Crystal & Symmetry & Theory & Remark & Result \\
\hline
Re$_{3}$Ba$_{5}$O$_{15}$I & P6$_{3}$cm, no. 185 & r2SCAN+rVV10 & - & net moment 0.00 μB/formula unit \\
LiSb$_{3}$O$_{4}$Cl$_{2}$ & Amm2, no. 38 & r2SCAN+rVV10 & - & total spin moment per formula unit 0.00 μB \\
cesium indium vanadium bromide (CsInVBr$_{6}$) & P312, no. 149 & r2SCAN+U+rVV10 & - & M$_{tot}$ 0.00 μB per formula unit \\
MnFe2Pd3Ni3 & R32 & r²SCAN & another spin order may be lower & magnetic moment per formula unit 13.0 μB \\
K2Ag2NpS4 & C2/m & r²SCAN & - & total magnetic moment 0.00 μB/formula unit \\
KZn4As3 & P4/mmm & r2SCAN+rVV10 & - & total magnetic moment per formula unit 0.00 μB \\
sodium molybdenum chloride (NaMoCl$_{6}$) & R$\bar{3}$, no. 148 & LDA & another spin order may be lower & magnetic moment 1.02 μB/formula unit \\
Li$_{2}$Cd$_{3}$ intermetallic & P4/mbm, no. 127 & r²SCAN & - & net magnetic moment 0.00 μB/formula unit \\
NiCa$_{2}$O$_{3}$F & P4/nmm, no. 129 & r2SCAN+rVV10 & another spin order may be lower & net magnetic moment 1.00 μB per formula unit \\
magnesium platinum oxide (Mg$_{2}$PtO$_{4}$) & Pbam, no. 55 & r²SCAN & - & total spin moment per formula unit 0.00 μB \\
MnFe3 & R-3m & LDA & another spin order may be lower & magnetic moment per formula unit 6.76 μB \\
SrAuP & Pnma & r2SCAN+rVV10 & - & net magnetic moment 0.00 μB/formula unit \\
RhCo2Pt3 & P4/mmm & PBE & another spin order may be lower & net moment 4.80 μB/formula unit \\
potassium iron arsenide (KFe$_{2}$As$_{2}$) & I4/mmm, no. 139 & r²SCAN & - & net magnetic moment 0.00 μB/formula unit \\
niobium chromium carbide (NbCrC$_{2}$) & P4/mmm, no. 123 & PBEsol & another spin order may be lower & total spin moment 1.72 μB per formula unit \\
uranium tungsten oxide (UWO$_{5}$) & P222$_{1}$, no. 17 & r2SCAN+U & - & total spin moment per formula unit 0.50 μB \\